DFT results

NaMo3Se3 [P63/m]
functional: r²SCAN
energy of formation: -0.76 eV per atom